Simulation summary

With HSE06+D3, we obtain for molybdenum diselenide in R3m, #160 a unit cell volume (hexagonal axes, Z = 3) of 169.4 Å³.